Crystal	Space group	Theory	Remark	Result
hexagonal SnInPt₂	P6̄m2	r2SCAN	-	conventional cell volume 81.12 Å³; number of formula units Z 1
tetragonal NbBiPb₂O₆	P4/mmm	MACE-MPA-0 (machine-learned potential)	-	volume of the unit cell 156.7 Å³; number of formula units Z 1
hexagonal TlFe₃Ge₂	P6/mmm	r2SCAN	not the ground state; doubtful	unit cell volume (Z = 1) 95.91 Å³
tetragonal IrW	P4/mmm	r2SCAN+rVV10	-	unit cell volume 29.54 Å³; number of atoms in the cell 2